Computed values

PdRh₂S₄ (space group Fd3̄m) | r2SCAN | R(450 nm) 49 % | R(550 nm) 44 % | R(633 nm) 46 % | R(650 nm) 46 %